InSnSe3 (space group P-1) by HSE06 + SOC -> 300 K undoped thermopower along the axis of third-highest σ 8 uV/K, 600 K undoped thermopower along the axis of third-highest σ 16 uV/K, 900 K undoped thermopower along the axis of third-highest σ 23 uV/K
tetragonal ordered BeSn<sub>0.5</sub>Si<sub>0.5</sub>As<sub>2</sub> (space group I-4, No. 82) by r2SCAN + SOC (remark: The undoped crystal's own electrons and holes change the coefficient by 10 μV/K or more up to 10¹⁸ per cm³ at 900 K, and the second set's often at heavier doping and lower temperature too. Those values hang on the gap, and on giving electrons and holes the same relaxation time. r2SCAN usually makes a gap too narrow. HSE06 gives these bands a gap of 1.20 eV) -> intrinsic thermopower at 600 K 19 uV/K, intrinsic thermopower at 900 K 43 uV/K